First-principles data

Formula & Space group & Functional & Remark & Result \\
\hline
tantalum dioxide & P2_1/c, #14 & HSE06 & - & unit cell volume (12 atoms) 139.8 Å³ \\
Ta3NbC2 (tantalum niobium carbide) & P3m1, #156 & PET-OMat-S (machine-learned potential) & - & unit cell volume 84.21 Å³; number of formula units Z 1 \\
AlCP2N3 & P2_1/m, #11 & r²SCAN & - & unit cell volume 147.3 Å³; number of atoms in the cell 14 \\
Ta2Co2AlBi & I-42d & HSE06 & - & unit cell volume (Z = 4) 400.5 Å³ \\
BaCu4Se3 & P4/mmm & r²SCAN & - & unit cell volume (Z = 1) 155.8 Å³; volume per atom 19.47 Å³ \\
Mo3S5Se & P3m1, #156 & HSE06+D3(BJ) & - & unit cell volume (Z = 1) 152.2 Å³ \\
Hf2S2SeTe & P2_1/m, #11 & PET-OMat-S (machine-learned potential) & doubtful: it relaxed to a cell whose proportions differ from the given one's by over 8% & unit cell volume 387.5 Å³; number of formula units Z 2 \\
CaCu3O4 (calcium copper oxide) & Pm-3n, #223 & r²SCAN & - & unit cell volume 170.4 Å³; number of atoms in the cell 16 \\
intermetallic Ra2Bi & I4/mmm, #139 & r2SCAN+rVV10 & - & unit cell volume (12 atoms) 587.4 Å³ \\
Cr2MnFe2B2 & Cmmm & r²SCAN & - & unit cell volume (14 atoms) 139.4 Å³; volume per atom 9.960 Å³ \\
V6NiGe & Pm-3 & r²SCAN & - & unit cell volume 103.3 Å³; number of formula units Z 1 \\
CdFeInS4 (cadmium iron indium sulfide) & P3m1, #156 & r²SCAN & - & unit cell volume 152.2 Å³; number of atoms in the cell 7 \\
Ti2CGe MAX phase & P63/mmc & PBEsol & - & unit cell volume (8 atoms) 104.1 Å³; volume per atom 13.02 Å³ \\
Cd2Mg2S3Se & Pmmm, #47 & r2SCAN+D4 & - & unit cell volume (8 atoms) 157.1 Å³ \\
AuScS2 (gold scandium sulfide) & R-3m, #166 & SG4 & - & unit cell volume (hexagonal axes) 263.8 Å³; number of formula units Z 3 \\
La2ZnPtO6 (lanthanum zinc platinum oxide) & P2_1/c, #14 & r²SCAN & - & unit cell volume (Z = 2) 252.6 Å³ \\
PbSrTi2O6 & I-42m & PBE & - & unit cell volume (20 atoms) 246.7 Å³ \\
BaSb (barium antimonide) & C2/m, #12 & PBEsol & - & unit cell volume 305.1 Å³; number of formula units Z 4 \\
CaIr2SiPb & I4mm, #107 & HSE06 & - & unit cell volume 196.6 Å³; number of atoms in the cell 10 \\
PbHg4SiP4 & Amm2, #38 & PET-MAD-S 1.6 (machine-learned potential) & doubtful: it relaxed to a cell whose proportions differ from the given one's by over 8% & unit cell volume 481.1 Å³; number of formula units Z 2 \\
CrMo2O6 (chromium molybdenum oxide) & P2_1/c, #14 & PBE & - & unit cell volume 194.8 Å³; number of atoms in the cell 18 \\
Bi2Te3O10 & C2/c, #15 & MACE-MPA-0 (machine-learned potential) & doubtful: it relaxed to a cell whose proportions differ from the given one's by over 8% & unit cell volume (Z = 4) 1057 Å³ \\
α-tin & Fd-3m, #227 & PBEsol+SOC & - & unit cell volume (8 atoms) 279.5 Å³ \\
intermetallic Ca2RuNi2 & Immm, #71 & AM05 & - & unit cell volume 181.4 Å³; number of atoms in the cell 10; volume per atom 18.14 Å³ \\
InCdZnCuS4 & I-4, #82 & PET-OMat-S (machine-learned potential) & - & unit cell volume (Z = 2) 357.2 Å³ \\
GaGeSi6 & R3, #146 & PBEsol & - & unit cell volume (hexagonal axes, 24 atoms) 444.0 Å³ \\
Be3CdSeTe3 & Amm2, #38 & HSE03 & - & unit cell volume (Z = 2) 383.9 Å³ \\
ScRe3N6 (scandium rhenium nitride) & P6_3/mcm, #193 & r²SCAN & - & unit cell volume (20 atoms) 225.8 Å³; volume per atom 11.29 Å³ \\
Be2SeS & Imma & HSE06+D3 & - & unit cell volume 279.5 Å³; number of formula units Z 4 \\
intermetallic RhPd4Zn5 & P4/mmm, #123 & r²SCAN & - & unit cell volume (Z = 1) 138.4 Å³ \\
MgZnTe2 (magnesium zinc telluride) & P3m1, #156 & PBE+D3 & - & unit cell volume 369.4 Å³; number of formula units Z 3 \\
Cr2RuO6 (chromium ruthenium oxide) & P4_2/mnm, #136 & r2SCAN+U & - & unit cell volume (18 atoms) 179.3 Å³ \\